r²SCAN+rVV10 predicts that Sr2MgSbAs (space group Cmc2_1, no. 36) has a mean Bader basin volume (Sr) of 21.6 Å³, a mean Bader basin volume (Mg) of 7.8 Å³, a mean Bader basin volume (Sb) of 53.8 Å³ and a mean Bader basin volume (As) of 51.1 Å³.
r²SCAN + spin-orbit coupling gives n-type conduction in TlNdS2 (space group R-3m, no. 166) a Seebeck coefficient at 300 K (doping 1e+18 per cm³) of -644 μV/K, a Seebeck coefficient at 300 K (doping 1e+19 per cm³) of -446 μV/K, a Seebeck coefficient at 300 K (doping 1e+20 per cm³) of -253 μV/K and a Seebeck coefficient at 300 K (doping 1e+21 per cm³) of -84 μV/K.